Computed values

Calculations on Zn4TeO3 in No. 215 with DFT-PBE yield a cell volume V of 125.7 Å³, a number of formula units Z of 1 and a volume per atom of 15.71 Å³.
Calculations on VNbTi4Si4 in No. 83 with DFT (r2SCAN) yield a cell volume V (Z = 1) of 149.1 Å³.
Calculations on Tl3NSeS2 in No. 8 with DFT-PBE yield a cell volume V (Z = 2) of 371.2 Å³.
Calculations on antifluorite K2Se in Fm-3m with DFT-PBE yield a cell volume V (12 atoms) of 465.8 Å³.
Calculations on GaAlAgLiS4 in No. 82 with DFT (r2SCAN) yield a cell volume V of 330.5 Å³ and a number of formula units Z of 2.
With DFT-PBEsol, we obtain for AlGa3N2As2 in No. 8 a cell volume V of 265.1 Å³, a number of atoms in the cell of 16 and a volume per atom of 16.57 Å³.
Calculations on ThB2C in No. 166 with DFT (r2SCAN) yield a cell volume V (hexagonal axes) of 446.6 Å³ and a number of atoms in the cell of 36.
With EAM (force field), we obtain for Ni2Cu4Pd in No. 2 a cell volume V of 84.43 Å³ and a number of formula units Z of 1.
With MEAM (force field), we obtain for Ni3Co3Fe2 in No. 115 a cell volume V (Z = 1) of 90.31 Å³.
Calculations on TaSbSe5 in No. 107 with DFT-PBE yield a cell volume V (Z = 2) of 659.1 Å³.
Calculations on PtPdRb4C4 in No. 12 with DFT-PBEsol yield a cell volume V of 513.2 Å³, a number of atoms in the cell of 20 and a volume per atom of 25.66 Å³.
Calculations on TaLi3Se2Te2 in No. 35 with PET-OMat-S (machine-learned potential) yield a cell volume V of 541.9 Å³, a number of atoms in the cell of 16 and a volume per atom of 33.87 Å³.